compound	space group	method	result
Ca2CuO3ScSe	P4/nmm, no. 129	r²SCAN	mh (∥ ab) 0.84 mₑ
C18H36Cl4N8O6Pt	P-1, no. 2	r2SCAN+rVV10	hole effective mass at 3° from the normal to the ac plane 5.9 mₑ; hole mass 3° off [101] 12 mₑ
AsNaO6Te	P-31c, no. 163	r²SCAN	mh (∥ ab) 10 mₑ; hole mass parallel to the c-axis 5.1 mₑ
KLiYF5	P21/c	r²SCAN	[10−1] hole mass 2.7 mₑ; hole mass 2° off [101] 33 mₑ
Cs2HfF6	P-3m1	r²SCAN	mh (∥ ab) 23 mₑ; hole mass parallel to the c-axis 22 mₑ
BaGeO8V2	P-3, no. 147	r²SCAN	mh (∥ ab) 3.5 mₑ; hole mass parallel to the c-axis 2.6 mₑ
Al2SiS	I-42d	r²SCAN	mh (∥ ab) 0.73 mₑ; hole mass parallel to the c-axis 0.66 mₑ
AgO6P2	Cmcm, no. 63	r²SCAN	hole eff. mass (b direction) 0.90 mₑ; hole eff. mass (a direction) 2.5 mₑ